DFT results

We ran r²SCAN+rVV10 with HSE06 band edges on a La-on-Ba substitution in barium titanium antimonide (Ba4TiSb4) (space group P42/nmc) and found that its PL band width W(300 K) for hole capture by the 0 state is 0.24 eV.

We ran r²SCAN with HSE06 band edges on a Nd-on-Zn substitution in zinc zirconium niobium oxide (ZnZrNb2O8) (space group P2) (remark: further charges may be stable) and found that its PL band width W(300 K) for hole capture by the 0 state is 0.63 eV.

We ran r²SCAN with HSE06 band edges on a Sn-site vacancy in magnesium tin phosphide (MgSnP2) (space group I-42d) (remark: further charges may be stable) and found that its PL band width W(300 K) for electron capture by the +1 state is 0.41 eV.

When a Ni-on-Ti substitution in cubic strontium titanium oxide is calculated with hybrid DFT (HSE06) (remark: further charges may be stable; The perfect crystal gains by a distortion that a defect or a carrier set off in another calculation, so it is probably unstable at 0 K, and these numbers are for the undistorted form), the PL band width W(300 K) for electron capture by the -1 state is 0.77 eV.

We ran DD-RSH-CAM on the Sc self-interstitial in yttrium orthoscandate (space group Ibca) (remark: further charges may be stable) and found that its PL band width W(300 K) for hole capture by the +2 state is 0.65 eV.

When a Ba-site vacancy in Ba2TiSi2O8 (space group P4bm) is calculated with r²SCAN with HSE06 band edges (remark: further charges may be stable), the PL band width W(300 K) for electron capture by the -1 state is 0.81 eV.

We ran r²SCAN with HSE06 band edges on the Ga self-interstitial in strontium gallium oxide (Sr3Ga4O9) (space group P-1) (remark: further charges may be stable) and found that its PL band width W(300 K) for electron capture by the +2 state is 0.64 eV.

We ran r²SCAN with HSE06 band edges on a Co-on-Ta substitution in M-terbium orthotantalate and found that its PL band width W(300 K) for electron capture by the -1 state is 0.62 eV.

We ran r²SCAN+rVV10 with HSE06 band edges on Te on the Zn site in ordered Cd0.5Zn0.5Te (space group I-42d) and found that its PL band width W(300 K) for hole capture by the -1 state is 0.44 eV.

When a N-on-S substitution in copper zinc aluminum sulfide (CuZn2AlS4) (space group I-42m) is calculated with r²SCAN with HSE06 band edges (remark: further charges may be stable), the PL band width W(300 K) for electron capture by the 0 state is 0.30 eV.

We ran r²SCAN with HSE06 band edges on Ge on As's site in MgAs2 (space group I4122) and found that its PL band width W(300 K) for electron capture by the 0 state is 0.32 eV.

When Ti on Nb's site in KNaLaNbO5 (space group P4/nmm) is calculated with r²SCAN with HSE06 band edges (remark: further charges may be stable), the PL band width W(300 K) for electron capture by the 0 state is 0.75 eV.

When an O-on-S substitution in arsenopyrite (iron sulfarsenide) is calculated with r²SCAN with HSE06 band edges, the PL band width W(300 K) for electron capture by the +1 state is 0.20 eV.

We ran r²SCAN with HSE06 band edges on Dy on Pt's site in ZnPtF6 (space group R-3) (remark: further charges may be stable) and found that its PL band width W(300 K) for electron capture by the 0 state is 0.59 eV.

When Zn on Se's site in MgZn3Se4 (space group P-43m) is calculated with r²SCAN with HSE06 band edges, the PL band width W(300 K) for hole capture by the +1 state is 0.42 eV.

We ran r²SCAN with HSE06 band edges on a B-on-Zr substitution in ordered Hf0.5Zr0.5O2 (space group P21) and found that its PL band width W(300 K) for electron capture by the 0 state is 0.73 eV.

We ran r²SCAN with HSE06 band edges on an Au interstitial in anatase (titania) (remark: further charges may be stable) and found that its PL band width W(300 K) for hole capture by the +1 state is 0.63 eV.

We ran r²SCAN with HSE06 band edges on Si on the Hf site in SrHfSi3O9 (space group P-6c2) and found that its PL band width W(300 K) for electron capture by the +1 state is 0.86 eV.

When a Ta-on-Th substitution in strontium thorium bromide (SrThBr6) (space group Pmma) is calculated with r²SCAN+rVV10 with HSE06 band edges, the PL band width W(300 K) for electron capture by the +1 state is 0.42 eV.

When a Ga-site vacancy in zinc-blende gallium(III) nitride (space group F-43m) is calculated with r²SCAN with HSE06 band edges, the PL band width W(300 K) for electron capture by the 0 state is 0.41 eV.

We ran r²SCAN with HSE06 band edges on a F-on-O substitution in potassium metatitanate (space group Cmcm) (8e site (0.37, 0, 0)) and found that its PL band width W(300 K) for hole capture by the 0 state is 0.52 eV.

When Na on the Li site in NaLi3SiO4 (space group I41/a) (Wyckoff site 16f, x = 0.03, y = 0.09, z = 0.56) is calculated with r²SCAN with HSE06 band edges, the PL band width W(300 K) for electron capture by the +1 state is 0.85 eV.

We ran r²SCAN with HSE06 band edges on a Si-on-O substitution in cubic dysprosium(III) oxide and found that its PL band width W(300 K) for hole capture by the +3 state is 0.60 eV.

When O vacancy in CaCo2O4 (space group Pnma) (site 4c at 0.08 0.25 0.57) is calculated with r²SCAN with HSE06 band edges, the PL band width W(300 K) for electron capture by the +1 state is 0.30 eV.

When Nb on Ti's site in In2Ti2O7 (space group C2/m) is calculated with r²SCAN with HSE06 band edges (remark: further charges may be stable), the PL band width W(300 K) for hole capture by the 0 state is 0.61 eV.

We ran r²SCAN with HSE06 band edges on the Ca self-interstitial in calcium nickel oxide (Ca4NiO6) (space group R-3c) (remark: further charges may be stable) and found that its PL band width W(300 K) for hole capture by the +1 state is 0.53 eV.

We ran r²SCAN+rVV10 with HSE06 band edges on a vanadium-on-Mg substitution in intermetallic Ba2MgBi2 (space group Cmc21) and found that its PL band width W(300 K) for electron capture by the +1 state is 0.25 eV.

We ran hybrid DFT (HSE06) on Ti on La's site in La2Ti2O7 (space group P21) (site 2a at 0.35 0.54 0.89) (remark: further charges may be stable) and found that its PL band width W(300 K) for hole capture by the 0 state is 0.79 eV.

We ran r²SCAN with HSE06 band edges on a N-site vacancy in lithium carbodiimide (space group I4/mmm) and found that its PL band width W(300 K) for hole capture by the 0 state is 0.95 eV.

We ran r²SCAN with HSE06 band edges on a Sn-on-Bi substitution in Aurivillius-phase Bi2W2O9 (space group Pbcn) and found that its PL band width W(300 K) for hole capture by the -1 state is 0.63 eV.

When an O-site vacancy in ordered Hf0.75Zr0.25O2 (space group P-1) (2i Wyckoff site with reduced coordinates (0.43, 0.35, 0.83)) is calculated with r²SCAN with HSE06 band edges (remark: further charges may be stable), the PL band width W(300 K) for hole capture by the +1 state is 0.64 eV.

When a Cr-on-Y substitution in YAG (yttrium aluminum garnet) is calculated with r²SCAN with HSE06 band edges (remark: further charges may be stable), the PL band width W(300 K) for hole capture by the -1 state is 0.73 eV.